Formula & Method & Remark & Result \\
\hline
GeTe(11$\bar{2}$0) [R3m]/ZrS$_{3}$(001) [P2$_{1}$/m] junction & r2SCAN+rVV10 & - & work of separation 0.273 J/m²; shortest distance across 3.53 Å; interface dipole -0.0900 eV \\
KNbO$_{3}$(100) [Amm2]/GaAs(100) [F$\bar{4}$3m] junction, lattice match 2 & r2SCAN+rVV10 & - & work of separation 0.743 J/m²; shortest distance across 1.91 Å; interface dipole -2.90 eV \\
RbLuO$_{2}$(10$\bar{1}$1) [R$\bar{3}$m]/SnO$_{2}$(110) [P4$_{2}$/mnm] junction & r2SCAN+rVV10 & - & work of separation 0.391 J/m²; shortest distance across 2.72 Å; interface dipole -2.99 eV \\
Sr-terminated SrHfO$_{3}$(010) with a Co(0001) overlayer & r2SCAN+rVV10 & this method failed a lab check: a work of adhesion's change between two substrates & work of separation 1.28 J/m²; work of adhesion (at most twice the metal's surface energy) 1.28 J/m²; contact angle 120 degrees \\
P42/mnm SnO2(100) on Fm-3m CaO(100) & r2SCAN+rVV10 & - & work of separation 0.524 J/m²; shortest distance across 2.60 Å; interface dipole 1.56 eV \\
P-6m2 WC(10-10) on P42/mnm MgF2(100) & r2SCAN+rVV10 & this method failed a lab check: work of separation & work of separation 0.26 J/m² \\
Rh(111) on Al-ended LiAlO2(101) (γ-LiAlO2 structure) & r2SCAN+rVV10 & this method failed a lab check: a work of adhesion's change between two substrates & work of separation 1.66 J/m²; work of adhesion (at most twice the metal's surface energy) 1.66 J/m²; contact angle 112 degrees \\
La$_{2}$SiO$_{5}$($\bar{1}$01) with an Ag(001) overlayer & r2SCAN+rVV10 & this method failed a lab check: a work of adhesion's change between two substrates & work of separation 0.750 J/m²; work of adhesion (at most twice the metal's surface energy) 0.748 J/m²; contact angle 115 degrees \\
CaHBr(001) [P4/nmm]/ScN(100) [Fm$\bar{3}$m] junction & r2SCAN+rVV10 & - & work of separation 0.29 J/m²; shortest distance across 3.15 Å; interface dipole 0.03 eV \\
Pmmn Ag3Sn(100) on Fm-3m TiN(100) & r2SCAN+rVV10 & - & work of separation 1.15 J/m²; shortest distance across 2.71 Å; contact potential 1.68 eV \\
AgGaS$_{2}$(110) [I$\bar{4}$2d]/Na$_{2}$S(111) [Fm$\bar{3}$m] junction & r2SCAN+rVV10 & - & work of separation 0.40 J/m²; shortest distance across 2.29 Å; interface dipole 1.98 eV \\
Sc$_{3}$InN(110) [Pm$\bar{3}$m]/HfS$_{3}$(001) [P2$_{1}$/m] junction & r2SCAN+rVV10 & this method failed a lab check: work of separation & work of separation 2.26 J/m² \\
Au(100) [Fm$\bar{3}$m]/KHgF$_{3}$(100) [Pm$\bar{3}$m] junction & r2SCAN+rVV10 & this method failed a lab check: work of separation & work of separation 1.14 J/m² \\
BaMoO$_{4}$(101) [I4$_{1}$/a]/CaGe$_{2}$O$_{5}$(10$\bar{1}$) [P$\bar{1}$] junction & r2SCAN+rVV10 & - & work of separation 1.09 J/m²; shortest distance across 2.29 Å; interface dipole -1.52 eV \\
Bi(0001) [R$\bar{3}$m]/MnSe(100) [Fm$\bar{3}$m] junction & r2SCAN+rVV10 & this method failed a lab check: work of separation & work of separation 0.44 J/m² \\
Sr-terminated SrHfO$_{3}$(101) with a Ti(0001) overlayer & r2SCAN+rVV10 & this method failed a lab check: a work of adhesion's change between two substrates & work of separation 1.63 J/m²; work of adhesion (at most twice the metal's surface energy) 1.63 J/m²; contact angle 109 degrees \\
Li(100) [Im$\bar{3}$m]/Mo$_{3}$Ga(100) [Pm$\bar{3}$n] junction, lattice match 3 & r2SCAN+rVV10 & - & work of separation 2.21 J/m²; shortest distance across 2.57 Å; contact potential -1.68 eV \\
NbAu$_{2}$(10$\bar{1}$0) [P6/mmm]/SrMg$_{2}$N$_{2}$(10$\bar{1}$1) [P$\bar{3}$m1] junction, lattice match 3 & r2SCAN+rVV10 & this method failed a lab check: work of separation & work of separation 2.28 J/m² \\
VTc(100) [Pm$\bar{3}$m]/AgAlS$_{2}$(101) [I$\bar{4}$2d] junction & r2SCAN+rVV10 & this method failed a lab check: work of separation & work of separation 2.73 J/m² \\
Ta-terminated tungsten carbide-structured TaN(10$\bar{1}$1) with a Sb(0001) overlayer & r2SCAN+rVV10 & - & work of separation 1.95 J/m²; work of adhesion (at most twice the metal's surface energy) 0.60 J/m²; contact angle 0 degrees; spacing 2.59 Å \\
Zn(0001) [P6$_{3}$/mmc]/Sr$_{3}$GeO(010) [Pnma] junction & r2SCAN+rVV10 & this method failed a lab check: work of separation & work of separation 0.96 J/m² \\
Ca$_{3}$AsN(100) [Pnma]/TlI(001) [Cmcm] junction & r2SCAN+rVV10 & - & work of separation 0.918 J/m²; shortest distance across 2.39 Å; interface dipole -1.25 eV \\
ThIr$_{5}$(11$\bar{2}$1) [P6/mmm]/Cs$_{2}$P$_{3}$(001) [Fmmm] junction & r2SCAN+rVV10 & this method failed a lab check: work of separation & work of separation 1.09 J/m² \\
Nb$_{3}$Au(100) [Pm$\bar{3}$n]/TeO$_{2}$(100) [P4$_{1}$2$_{1}$2] junction & r2SCAN+rVV10 & this method failed a lab check: work of separation & work of separation 4.12 J/m² \\